DFT results

gamma-MoC; r2SCAN; mass-specific heat capacity at 300 K 0.327 J g⁻¹ K⁻¹; electronic part of the specific heat 0.2 J/(mol K)
LaRu2Ge2 [I4/mmm]; r2SCAN; mass-specific heat capacity at 300 K 0.246 J g⁻¹ K⁻¹; electronic part of the specific heat 1.5 J/(mol K)
LaPt [Cmcm]; r2SCAN; mass-specific heat capacity at 300 K 0.153 J g⁻¹ K⁻¹; electronic part of the specific heat 1.0 J/(mol K)
Hf3AlN [Cmcm]; r2SCAN; mass-specific heat capacity at 300 K 0.194 J g⁻¹ K⁻¹; electronic part of the specific heat 1.5 J/(mol K)
CdI2-type PdTe2; r²SCAN+rVV10; mass-specific heat capacity at 300 K 0.207 J g⁻¹ K⁻¹; electronic part of the specific heat 0.9 J/(mol K)
Sc2Ni2Sn [P4/mbm]; r2SCAN; mass-specific heat capacity at 300 K 0.378 J g⁻¹ K⁻¹; electronic part of the specific heat 2.0 J/(mol K)
Nb3Si2 [P4/mbm]; r2SCAN; mass-specific heat capacity at 300 K 0.336 J g⁻¹ K⁻¹; electronic part of the specific heat 2.0 J/(mol K)
HfNiSi [Pnma]; r2SCAN; mass-specific heat capacity at 300 K 0.258 J g⁻¹ K⁻¹; electronic part of the specific heat 0.6 J/(mol K)
CaRh2Ge2 [I4/mmm]; r2SCAN; mass-specific heat capacity at 300 K 0.306 J g⁻¹ K⁻¹; electronic part of the specific heat 1.0 J/(mol K)
Hf5Ge3 [P6_3/mcm]; r2SCAN; mass-specific heat capacity at 300 K 0.176 J g⁻¹ K⁻¹; electronic part of the specific heat 2.4 J/(mol K)
Nb2B3 [Cmcm]; r2SCAN; mass-specific heat capacity at 300 K 0.400 J g⁻¹ K⁻¹; electronic part of the specific heat 1.0 J/(mol K)